First-principles data

At the r²SCAN level, AgPd3Fe2 (space group No. 123) shows an energy above the convex hull of 15 meV/atom, a cohesive energy of the solid of 4.19 eV/atom, a density of states at the Fermi energy of 0.70 per eV per atom, a γ_bare of 9.84 mJ/(mol K²) and a mass density of 10.28 g/cm^3.
According to r²SCAN, α-MnSe (space group Fm-3m) has a phonon entropy Sph(50 K) of 9.4 J/(mol K), a phonon entropy Sph(100 K) of 29.8 J/(mol K), a phonon entropy Sph(200 K) of 59.6 J/(mol K), a phonon entropy Sph(298 K) of 78.4 J/(mol K), a phonon entropy Sph(600 K) of 112.6 J/(mol K) and a phonon entropy Sph(1000 K) of 138.0 J/(mol K). In the lab, it shows a standard entropy of 90.8 J/(mol K) (α (B1), 298 K).